compound	space group	theory	result
NbVIr$_2$	P4/mmm, no. 123	r2SCAN + spin-orbit coupling	m$_L$(Nb) with spins along the a direction 0.002 μB; m$_L$(V) with spins along the a direction 0.017 μB; orbital moment per Nb atom (M ∥ c) 0.000 μB; orbital moment per V atom (M ∥ c) 0.055 μB
VRuPt$_2$	P4/mmm, no. 123	r2SCAN + spin-orbit coupling	m$_L$(V) with spins along the a direction 0.011 μB
FeRuRh$_2$Ir$_4$	P4/mmm, no. 123	r2SCAN + spin-orbit coupling	m$_L$(Fe) with spins along the a direction 0.083 μB
CoRuIr3	C2/m	r2SCAN + spin-orbit coupling	m$_{orb}$(Ru) for M ∥ b -0.003 μB
Ti$_3$CoPd$_2$	P4/mmm, no. 123	r2SCAN + spin-orbit coupling	orbital moment per Co atom (M ∥ c) 0.041 μB; orbital moment per Pd atom (M ∥ c) 0.001 μB; m$_L$(Co) with spins along the a direction 0.042 μB; m$_L$(Pd) with spins along the a direction -0.002 μB
VBO3	P21/m	r2SCAN + spin-orbit coupling	m$_{orb}$(V) for M ∥ b -0.038 μB
BaCo(PO4)2	R-3	r2SCAN + spin-orbit coupling	Co orbital moment for magnetization along [0.04 1 0.51] 0.019 μB; Co orbital moment for magnetization along [−0.56 1 −0.10] 0.042 μB
MoCrAl	I4mm, no. 107	r2SCAN + spin-orbit coupling	orbital moment per Cr atom (M ∥ c) -0.010 μB
Fe7SnN2	P4/mmm	r2SCAN + spin-orbit coupling	orbital moment per Sn atom (M ∥ c) -0.003 μB; orbital moment per N atom (M ∥ c) 0.003 μB; m$_L$(Sn) with spins along the a direction -0.002 μB; m$_L$(N) with spins along the a direction 0.003 μB
Fe2CoPd9	P4/mmm	r2SCAN + spin-orbit coupling	orbital moment per Co atom (M ∥ c) 0.102 μB
VSn$_2$	I4/mcm, no. 140	r2SCAN + spin-orbit coupling	orbital moment per V atom (M ∥ c) -0.040 μB; m$_L$(V) with spins along the a direction -0.031 μB
1T-VSeS	P3m1, no. 156	r2SCAN + spin-orbit coupling	orbital moment per V atom (M ∥ c) -0.017 μB; orbital moment per S atom (M ∥ c) -0.001 μB; m$_L$(V) with spins along the a direction -0.021 μB; m$_L$(S) with spins along the a direction 0.002 μB
Cs$_2$ScV$_3$F$_{12}$	R$\bar{3}$m, no. 166	r2SCAN + spin-orbit coupling	orbital moment per V atom (M ∥ c) -0.022 μB; m$_L$(V) with spins along the a direction -0.039 μB
TiMnIr$_2$	Fm$\bar{3}$m, no. 225	r2SCAN + spin-orbit coupling	m$_L$(Ti) with spins along the a direction 0.004 μB; m$_L$(Mn) with spins along the a direction 0.031 μB; m$_L$(Ir) with spins along the a direction 0.031 μB
MnNiAs4	P2/m	r2SCAN + spin-orbit coupling	m$_{orb}$(Ni) for M ∥ b -0.001 μB
Ta$_4$FeNi	P4/mcc, no. 124	r2SCAN + spin-orbit coupling	m$_L$(Ta) with spins along the a direction -0.008 μB; m$_L$(Fe) with spins along the a direction 0.046 μB; m$_L$(Ni) with spins along the a direction 0.012 μB
VCrB	Cmcm	r2SCAN + spin-orbit coupling	m$_{orb}$(V) for M ∥ b -0.006 μB; orbital moment per V atom (M ∥ c) -0.005 μB
VNiGe	Pnma, no. 62	r2SCAN + spin-orbit coupling	m$_{orb}$(V) for M ∥ b -0.012 μB; m$_{orb}$(Ni) for M ∥ b 0.006 μB; m$_L$(Ni) with spins along the a direction 0.001 μB
ZrNi4Rh	F-43m	r2SCAN + spin-orbit coupling	m$_L$(Zr) with spins along the a direction -0.004 μB; m$_L$(Ni) with spins along the a direction 0.026 μB; m$_L$(Rh) with spins along the a direction 0.047 μB
CeCrB$_4$	Pbam, no. 55	r2SCAN + spin-orbit coupling	orbital moment per Ce atom (M ∥ c) -0.007 μB; orbital moment per Cr atom (M ∥ c) -0.032 μB; m$_{orb}$(Ce) for M ∥ b 0.027 μB; m$_{orb}$(Cr) for M ∥ b -0.028 μB
Fe$_3$Co	Pmma, no. 51	r2SCAN + spin-orbit coupling	m$_L$(Co) with spins along the a direction 0.066 μB; orbital moment per Co atom (M ∥ c) 0.064 μB
Ni14PtAl	Amm2	r2SCAN + spin-orbit coupling	orbital moment per Pt atom (M ∥ c) 0.039 μB; m$_L$(Pt) with spins along the a direction 0.039 μB
CoPd$_3$Pt$_4$	I4/mmm, no. 139	r2SCAN + spin-orbit coupling	m$_L$(Co) with spins along the a direction 0.050 μB; m$_L$(Pt) with spins along the a direction 0.119 μB
Y$_6$CoBi$_2$	P$\bar{6}$2m, no. 189	r2SCAN + spin-orbit coupling	orbital moment per Co atom (M ∥ c) 0.074 μB; orbital moment per Bi atom (M ∥ c) 0.002 μB; m$_L$(Co) with spins along the a direction 0.061 μB; m$_L$(Bi) with spins along the a direction 0.002 μB
NaV$_2$O$_4$	C2/c, no. 15	r2SCAN + spin-orbit coupling	V orbital moment for magnetization along [−0.03 0 1] -0.026 μB; m$_{orb}$(V) for M ∥ b -0.023 μB
Ni2IrPt2	R-3m	r2SCAN + spin-orbit coupling	orbital moment per Ni atom (M ∥ c) 0.061 μB
TiCoNiGe	I$\bar{4}$m2, no. 119	r2SCAN + spin-orbit coupling	orbital moment per Co atom (M ∥ c) 0.037 μB; orbital moment per Ni atom (M ∥ c) 0.022 μB; m$_L$(Ti) with spins along the a direction -0.007 μB; m$_L$(Ni) with spins along the a direction 0.011 μB
La$_6$MnBi$_2$	P$\bar{6}$2m, no. 189	r2SCAN + spin-orbit coupling	m$_L$(Mn) with spins along the a direction -0.014 μB
FePd$_2$Cu$_2$	C2/m, no. 12	r2SCAN + spin-orbit coupling	m$_{orb}$(Cu) for M ∥ b 0.003 μB
MnPtCuGa	F-43m	r2SCAN + spin-orbit coupling	m$_L$(Mn) with spins along the a direction 0.018 μB; m$_L$(Pt) with spins along the a direction 0.023 μB
TiNb$_2$Sn	P4$_2$/mmc, no. 131	r2SCAN + spin-orbit coupling	orbital moment per Nb atom (M ∥ c) -0.003 μB; m$_L$(Nb) with spins along the a direction -0.001 μB
CrFe$_2$PtN	P4/mmm, no. 123	r2SCAN + spin-orbit coupling	orbital moment per Cr atom (M ∥ c) 0.027 μB; orbital moment per Pt atom (M ∥ c) 0.069 μB